We ran PET-OMat-S (machine-learned potential) on Ge3Pd6Si3Ti (P-6m2, No. 187) and found that its unit cell volume is 208.7 Å³ and its number of atoms in the cell is 13.

When BiBr2Cl (Cmcm) is calculated with HSE06+D3, the volume of the conventional unit cell is 437.0 Å³ and the number of formula units Z is 4.

We ran PBE+U on F7Mn6O5 (C2, No. 5) and found that its cell volume V is 431.6 Å³, its number of formula units Z is 2 and its volume per atom is 11.99 Å³.

When ClGe2La3 (Immm, No. 71) is calculated with r2SCAN meta-GGA, the cell volume V is 356.6 Å³ and the number of formula units Z is 2.